DFT results

Crystal, Symmetry, Theory, Smallest interatomic separation [Å]
monoclinic Si4C3Ge, Cm, PBEsol, 1.894
ordered Hf0.5Zr0.5O2, Pc, r2SCAN, 2.024